First-principles data

crystal & space group & case & functional & empty surface states below conduction bottom [eV] & tensile surface stress averaged over directions [N/m] \\
\hline
(110) C20H12FeN8Pd surface & No. 2 & terminated by N (out of C2HN), with H, H, C2H (out of C2HN) and C beneath & r²SCAN+rVV10 & 0.18 & 0.1 \\